DFT-PBEsol run on MgRhZn in Amm2, +2% (100) biaxial strain finished: frequency of the lowest Γ-point optical mode (negative values denote imaginary frequencies) = 84.28 cm⁻¹
DFT-HSE06 run on Cd7Sn in Fm-3m finished: frequency of the lowest Γ-point optical mode (negative values denote imaginary frequencies) = 38.64 cm⁻¹
DFT-PBEsol run on Sr4CaS5 in I4/mmm finished: frequency of the lowest Γ-point optical mode (negative values denote imaginary frequencies) = 53.72 cm⁻¹, ε_∞ (isotropic average) = 4.917, directionally averaged lattice thermal conductivity κ_L at 300 K = 7.829 W/mK, lattice thermal conductivity perpendicular to the c axis at 300 K = 8.811 W/mK, average lattice thermal conductivity of the isotopically pure crystal at 300 K = 7.893 W/mK, directionally averaged long-wavelength refractive index = 2.217
DFT-PBEsol run on CaSn2Sb in P4/mmm, -4.5% (001) biaxial strain finished: frequency of the lowest Γ-point optical mode (negative values denote imaginary frequencies) = 57.09 cm⁻¹
DFT-PBEsol run on MgCd5S4Se2 in Cm finished: frequency of the lowest Γ-point optical mode (negative values denote imaginary frequencies) = 36.46 cm⁻¹
DFT-PBEsol run on LaSc4 in I4/mmm finished: frequency of the lowest Γ-point optical mode (negative values denote imaginary frequencies) = 59.28 cm⁻¹
DFT-PBEsol run on RbAg2F3 in Immm finished: frequency of the lowest Γ-point optical mode (negative values denote imaginary frequencies) = 25.96 cm⁻¹
PET-OMat-S (machine-learned potential) run on In4AlGaN6 in Pm, uniaxial [100] strain of +1% finished: frequency of the lowest Γ-point optical mode (negative values denote imaginary frequencies) = 80.43 cm⁻¹
DFT-r2SCAN run on BaGa2As2 in R-3m finished: frequency of the lowest Γ-point optical mode (negative values denote imaginary frequencies) = 73.21 cm⁻¹
DFT-PBEsol run on Ca4BiTe2Br in I4/mmm, at p = 2 GPa finished: frequency of the lowest Γ-point optical mode (negative values denote imaginary frequencies) = 48.44 cm⁻¹
DFT-PBEsol run on MgSiPAs in I212121 finished: frequency of the lowest Γ-point optical mode (negative values denote imaginary frequencies) = 90.26 cm⁻¹
DFT-r2SCAN run on Al5P2AsSb2 in R3m finished: frequency of the lowest Γ-point optical mode (negative values denote imaginary frequencies) = 44.45 cm⁻¹, directionally averaged lattice thermal conductivity κ_L at 300 K = 30.55 W/mK, lattice thermal conductivity perpendicular to the c axis at 300 K = 37.39 W/mK, average lattice thermal conductivity of the isotopically pure crystal at 300 K = 31.01 W/mK